First-principles data

compound  space group  case  functional  result
Mn2 Ni1 Sc4 Ti1  R-3m, No. 166  double counting: fixed, bands: pbesol, kelvin: 600  PBEsol+DMFT at 600 K with a fixed double counting  magnetic-ion share of the DMFT DOS at the gap edge where that share is smaller (0 if gapless or if a wide band sets the gap) 0.00 %
Co1 Ni6  P-6m2, No. 187  double counting: fixed, bands: r2scan, kelvin: 600  r²SCAN+DMFT at 600 K with a fixed double counting  magnetic-ion share of the DMFT DOS at the gap edge where that share is smaller (0 if gapless or if a wide band sets the gap) 0.00 %; DMFT lasting moment m averaged over the Co sites 1.46 μ_B
As2 Ba3 Fe2 O5 Sc2  I4/mmm, No. 139  double counting: following, bands: pbesol, kelvin: 600  PBEsol+DMFT at 600 K  magnetic-ion share of the DMFT DOS at the gap edge where that share is smaller (0 if gapless or if a wide band sets the gap) 0.00 %
Ac1 Fe2 Ge2  I4/mmm, No. 139  j: 0.95, double counting: fixed, bands: r2scan, kelvin: 600  r²SCAN+DMFT at 600 K with J = 0.95 eV and a fixed double counting  magnetic-ion share of the DMFT DOS at the gap edge where that share is smaller (0 if gapless or if a wide band sets the gap) 0.00 %